{"compound": "Sn₂Ge₂S₅Se₃", "space_group": "Cm", "method": "GGA-PBEsol", "cell volume [Å³]": 536.2, "number of formula units Z": 2}
{"compound": "WMnO₄", "space_group": "Cmmm", "method": "GGA-PBE", "cell volume [Å³]": 135.2, "number of formula units Z": 2}
{"compound": "PbHg₂SSe₂", "space_group": "P-3m1", "method": "GGA-PBEsol", "cell volume (Z = 1) [Å³]": 141.6}
{"compound": "Cd₂Hg₈Se₃STe₆", "space_group": "Pm", "method": "Stillinger-Weber (force field)", "cell volume (20 atoms) [Å³]": 621.5}
{"compound": "Bi2ZnO4", "space_group": "C2/m", "method": "r2SCAN+rVV10", "cell volume (Z = 2) [Å³]": 205.9, "volume per atom [Å³]": 14.71}
{"compound": "La7Br12Cl", "space_group": "R-3", "method": "r2SCAN+rVV10", "cell volume (hexagonal axes, 60 atoms) [Å³]": 1968, "volume per atom [Å³]": 32.80}
{"compound": "Zr₂NbSb", "space_group": "Ama2", "method": "r²SCAN", "cell volume [Å³]": 332.7, "number of formula units Z": 4}
{"compound": "LiVPtZn", "space_group": "F-43m", "method": "r²SCAN", "cell volume [Å³]": 213.0, "number of formula units Z": 4}
{"compound": "YNb₂O₅N", "space_group": "P1", "method": "r²SCAN", "cell volume (Z = 4) [Å³]": 441.4}
{"compound": "SnGeSe₂", "space_group": "Pmn2₁", "method": "rVV10", "cell volume [Å³]": 215.5, "number of formula units Z": 2}
{"compound": "Ta₂V₂GeSi", "space_group": "P4mm", "method": "GGA-PBEsol", "cell volume [Å³]": 87.73, "number of formula units Z": 1}
{"compound": "Pb₃SnO", "space_group": "Pm-3m", "method": "r²SCAN", "cell volume [Å³]": 128.2, "number of formula units Z": 1}
{"compound": "RbNdS₂", "space_group": "R-3m", "method": "SevenNet-0+D3(BJ) (machine-learned potential)", "cell volume (hexagonal axes) [Å³]": 345.0, "number of atoms in the cell": 12}
{"compound": "Cu3Ti-type Cu₃Sn", "method": "r²SCAN", "cell volume (8 atoms) [Å³]": 112.2}
{"compound": "In₅NSb₄", "space_group": "Cmmm", "method": "r²SCAN", "cell volume [Å³]": 524.9, "number of formula units Z": 2}
{"compound": "NiPdAg₂O₄", "space_group": "P2/m", "method": "BEEF-vdW", "cell volume [Å³]": 106.7, "number of formula units Z": 1}
{"compound": "SnAs", "space_group": "C2/m", "method": "r²SCAN", "cell volume (24 atoms) [Å³]": 697.7, "volume per atom [Å³]": 29.07}
{"compound": "BaCu3O4", "space_group": "Cmmm", "method": "r2SCAN+U+rVV10", "cell volume (Z = 2) [Å³]": 234.7, "volume per atom [Å³]": 14.67}
{"compound": "Cs₃TeF", "space_group": "Pm-3m", "method": "r2SCAN+rVV10", "cell volume [Å³]": 192.5, "number of formula units Z": 1}
{"compound": "delafossite CuCoO₂", "space_group": "R-3m", "method": "r²SCAN", "cell volume (hexagonal axes) [Å³]": 117.2, "number of formula units Z": 3}
{"compound": "La₂Rh₂Zn₁₅", "space_group": "R-3m", "method": "r²SCAN", "cell volume (hexagonal axes, Z = 3) [Å³]": 921.1}
{"compound": "HfSi2N4", "space_group": "Pm", "method": "GGA-PBEsol", "cell volume (14 atoms) [Å³]": 168.7}
{"compound": "NbW2Mo5", "space_group": "I4/mmm", "method": "PET-OMAD-S (machine-learned potential)", "cell volume [Å³]": 250.5, "number of formula units Z": 2}
{"compound": "AgTlS", "space_group": "P-6m2", "method": "GGA-PBEsol", "cell volume (3 atoms) [Å³]": 69.58}